Calculated properties

Zn3Al5SiSb3Te4 (Pm), wavelength: 258 / HSE06 with independent particles, at long wavelengths / HSE06 independent-particle refractive index in the long-wavelength limit 2.90 / long-wavelength birefringence in the independent-particle approximation with HSE06 bands 0.015